HSE06 + spin-orbit coupling run on YNbPt2Sn2 (space group Pmn21, orthorhombic) finished: intrinsic thermopower at 600 K = -87 uV/K, intrinsic thermopower at 900 K = -84 uV/K
r2SCAN + spin-orbit coupling run on Ag3NSeO3 (space group R3c, rhombohedral) (remark: The undoped crystal's own electrons and holes change the coefficient by 10 μV/K or more up to 10¹⁹ per cm³ at 900 K, and the second set's often at heavier doping and lower temperature too. Those values, of which some even have their sign reversed, hang on the gap, and on giving electrons and holes the same relaxation time. r2SCAN usually makes a gap too narrow. HSE06 gives these bands a gap of 1.84 eV) finished: undoped thermopower at 600 K with ∇T along a = -623 uV/K, undoped thermopower at 900 K with ∇T along a = -446 uV/K, intrinsic c-axis thermopower at 600 K = -455 uV/K, intrinsic c-axis thermopower at 900 K = -347 uV/K